Simulation summary

crystal	symmetry	system	method	result	lab value
GeSi2N4	#227	-	r2SCAN, harmonic, at constant volume	harmonic heat capacity at 298 K by r2SCAN 98.7 J/(mol K)	-
Au14InSb	Amm2	-	r²SCAN	energy above hull 61 meV/atom; cohesive energy 3.28 eV/atom; states at Fermi level 0.29 per eV per atom; unenhanced Sommerfeld coefficient 10.9 mJ/(mol K²); density 16.93 g/cm³; formation energy with spin-orbit coupling 0.024 eV/atom	-
Cu9Se8	#1	-	r²SCAN	energy above hull 20 meV/atom; cohesive energy 3.43 eV/atom; states at Fermi level 0.75 per eV per atom; unenhanced Sommerfeld coefficient 29.9 mJ/(mol K²); density 6.02 g/cm³	-
V5B2P	#140	-	r²SCAN	energy above hull 0.0 meV/atom; cohesive energy 5.82 eV/atom; states at Fermi level 0.26 per eV per atom; unenhanced Sommerfeld coefficient 4.88 mJ/(mol K²); density 5.94 g/cm³	-
Gd2YNiPt2Sn3	#38	-	r²SCAN	energy above hull 1 meV/atom; cohesive energy 5.23 eV/atom; states at Fermi level 0.29 per eV per atom; unenhanced Sommerfeld coefficient 6.21 mJ/(mol K²); density 10.5 g/cm³; formation energy with spin-orbit coupling -1.003 eV/atom	-
Gd4RhIn	F-43m	-	r²SCAN	energy above hull 0.0 meV/atom; cohesive energy 4.54 eV/atom; states at Fermi level 0.74 per eV per atom; unenhanced Sommerfeld coefficient 10.56 mJ/(mol K²); density 8.63 g/cm³	-
ZnInGeAs3	#8	-	r2SCAN+rVV10	isochoric heat capacity (50 K) 47.4 J/(mol K); isochoric heat capacity (100 K) 94.2 J/(mol K); isochoric heat capacity (200 K) 130.8 J/(mol K); isochoric heat capacity (298 K) 140.4 J/(mol K); isochoric heat capacity (600 K) 147.0 J/(mol K); isochoric heat capacity (1000 K) 148.8 J/(mol K)	-
CrB-type manganese monoboride (MnB)	-	-	r²SCAN	vibrational entropy (50 K) 0.4 J/(mol K); vibrational entropy (100 K) 3.6 J/(mol K); vibrational entropy (200 K) 15.4 J/(mol K); vibrational entropy (298 K) 27.6 J/(mol K); vibrational entropy (600 K) 56.2 J/(mol K); vibrational entropy (1000 K) 80.0 J/(mol K)	MnB (orthorhombic, Pnma): standard entropy = 32.4 J/(mol K) (298.15 K)
NiAlGa	Amm2	-	PBEsol+DMFT	electronic heat capacity coefficient γ 2.892 mJ/(mol K²)	-
La2IrGe	P21/m	-	r²SCAN	energy above hull 61 meV/atom; cohesive energy 5.57 eV/atom; states at Fermi level 0.80 per eV per atom; unenhanced Sommerfeld coefficient 7.48 mJ/(mol K²); density 8.69 g/cm³; formation energy with spin-orbit coupling -0.842 eV/atom	-
YZr2Ga	#63	-	r²SCAN	energy above hull 44 meV/atom; cohesive energy 4.95 eV/atom; states at Fermi level 0.95 per eV per atom; unenhanced Sommerfeld coefficient 9.00 mJ/(mol K²); density 5.98 g/cm³	-
Mg7Ga2Al2	#2	-	r²SCAN	energy above hull 84 meV/atom; cohesive energy 2.27 eV/atom; states at Fermi level 0.34 per eV per atom; unenhanced Sommerfeld coefficient 8.8 mJ/(mol K²); density 2.65 g/cm³	-
Ba2AgAu7	P-4m2	-	r²SCAN	energy above hull 44 meV/atom; cohesive energy 3.59 eV/atom; states at Fermi level 0.23 per eV per atom; unenhanced Sommerfeld coefficient 5.5 mJ/(mol K²); density 12.02 g/cm³; formation energy with spin-orbit coupling -0.487 eV/atom	-
Y6Fe2Zn	#71	-	r²SCAN	energy above hull 69 meV/atom; cohesive energy 3.97 eV/atom; states at Fermi level 0.84 per eV per atom; unenhanced Sommerfeld coefficient 17.73 mJ/(mol K²); density 5.14 g/cm³	-
Ti4W2Ge3C3	#15	-	r²SCAN	energy above hull 35 meV/atom; cohesive energy 6.37 eV/atom; states at Fermi level 0.48 per eV per atom; unenhanced Sommerfeld coefficient 13.7 mJ/(mol K²); density 8.52 g/cm³; formation energy with spin-orbit coupling -0.603 eV/atom	-
V4C3O	#65	-	PBEsol+DMFT	electronic heat capacity coefficient γ 11.616 mJ/(mol K²)	-
Ta2WVP4	#187	-	PBEsol+DMFT	electronic heat capacity coefficient γ 7.416 mJ/(mol K²)	-
Rb3ZnF7	#127	-	r²SCAN	energy above hull 34 meV/atom; cohesive energy 3.27 eV/atom; states at Fermi level 0.72 per eV per atom; unenhanced Sommerfeld coefficient 18.7 mJ/(mol K²); density 4.00 g/cm³	-
Ba2Sn2Bi	#65	-	r2SCAN+rVV10	energy above hull 36 meV/atom; cohesive energy 3.63 eV/atom; states at Fermi level 0.32 per eV per atom; unenhanced Sommerfeld coefficient 3.70 mJ/(mol K²); density 6.62 g/cm³; formation energy with spin-orbit coupling -0.845 eV/atom	-
NbMo3Se7Te	#156	-1% biaxial strain parallel to (0001)	PBEsol+DMFT	electronic heat capacity coefficient γ 8.14 mJ/(mol K²)	-
Ca2PtB10	#55	-	r²SCAN	energy above hull 24 meV/atom; cohesive energy 6.02 eV/atom; states at Fermi level 0.04 per eV per atom; unenhanced Sommerfeld coefficient 1.3 mJ/(mol K²); density 4.65 g/cm³; formation energy with spin-orbit coupling -0.504 eV/atom	-
Mn6FeZnN2	#123	-	r²SCAN	energy above hull 26 meV/atom; cohesive energy 3.81 eV/atom; states at Fermi level 0.41 per eV per atom; unenhanced Sommerfeld coefficient 9.7 mJ/(mol K²); density 6.55 g/cm³	-
Sc3RuRh2Al3	#189	-	r²SCAN	energy above hull 86 meV/atom; cohesive energy 5.27 eV/atom; states at Fermi level 0.74 per eV per atom; unenhanced Sommerfeld coefficient 15.75 mJ/(mol K²); density 5.77 g/cm³	-
La4Pt3Zn	#25	-	r²SCAN	energy above hull 15 meV/atom; cohesive energy 5.31 eV/atom; states at Fermi level 0.80 per eV per atom; unenhanced Sommerfeld coefficient 15.12 mJ/(mol K²); density 9.68 g/cm³; formation energy with spin-orbit coupling -1.008 eV/atom	-